DFT results

hexagonal ScSb (space group P6_3/mmc) by r2SCAN+rVV10 → calculated bandgap 0.00 eV
monoclinic BaLaPd2P2 (space group C2/m) by HSE06 → calculated bandgap 0.00 eV
CdHfZn (space group I4mm) by HSE06 → calculated bandgap 0.00 eV
orthorhombic Zr(O2)(SO4) (space group Pnma) by HSE06 → calculated bandgap 4.17 eV